Computed values

SCAN gives ZnMg$_3$N (space group Pm$\bar{3}$m) a cell volume (5 atoms) of 75.78 Å³ and a volume per atom of 15.16 Å³.

HSE06 predicts that Pd$_2$V$_3$ (space group I4/mmm) has a cell volume (Z = 2) of 137.6 Å³.

Stillinger-Weber (force field) gives ZnHg$_4$Se$_4$Te (space group Imm2) a cell volume (20 atoms) of 562.1 Å³.

r²SCAN+U predicts that LiCoAsO4 (space group P21/m) has a cell volume (14 atoms) of 149.0 Å³.

PBEsol predicts that ScYAsTe (space group R3m) has a cell volume (hexagonal axes, Z = 3) of 288.0 Å³.

r2SCAN predicts that EuGaSn (space group P63/mmc) has a cell volume (12 atoms) of 321.1 Å³.

SevenNet-0 (machine-learned potential) predicts that SrCaZr2O6 (space group Pmn21) has a cell volume of 276.9 Å³ and a number of atoms in the cell of 20.

SevenNet-l3i5 (machine-learned potential) gives copper aluminum sulfide (CuAlS$_2$) (space group P6$_3$/mmc) a cell volume of 151.6 Å³ and a number of formula units Z of 2.

HSE06 gives SiGe (space group Pmma) a cell volume of 257.1 Å³ and a number of formula units Z of 6.

PBEsol gives Y$_2$Si$_3$ (space group C2/m) a cell volume (Z = 2) of 192.0 Å³ and a volume per atom of 19.20 Å³.

vdW-DF2 predicts that Rh$_{10}$RuFe (space group C2/m) (remark: not the ground state) has a cell volume (Z = 2) of 363.1 Å³.

OFR2 predicts that Hg$_2$Pt (space group P4/mmm) has a cell volume of 65.73 Å³, a number of formula units Z of 1 and a volume per atom of 21.91 Å³.

PET-MAD-S 1.6 (machine-learned potential) predicts that AlIn$_3$SbN$_3$ (space group Pmm2) has a cell volume of 143.1 Å³, a number of formula units Z of 1 and a volume per atom of 17.89 Å³.

LDA predicts that SnAlMn$_6$C$_2$ (space group P4/mmm) has a cell volume of 107.8 Å³ and a number of atoms in the cell of 10.

HSE06+D3 gives KBiB$_2$O$_6$ (space group R$\bar{3}$) a cell volume (hexagonal axes, 30 atoms) of 389.1 Å³.

r2SCAN gives Ga$_5$MoHf$_2$ (space group I4/mmm) a cell volume (16 atoms) of 265.1 Å³.